Simulation summary

When CrPt2Cu [I4/mmm] is calculated with r2SCAN, the elastic modulus c11 is 295 GPa, the elastic modulus c12 is 173 GPa, the elastic modulus c13 is 162 GPa, the elastic modulus c33 is 283 GPa, the elastic modulus c44 is 114 GPa and the elastic modulus c66 is 136 GPa. We ran r2SCAN on Pt₅Zn [No. 65] and found that its number of 5d electrons per platinum atom in filled states is 9.0, its mean energy of the filled platinum 5d states measured from the Fermi level is -3.40 eV, its number of 3d electrons per zinc atom in filled states is 10 and its mean energy of the filled zinc 3d states measured from the Fermi level is -7.21 eV.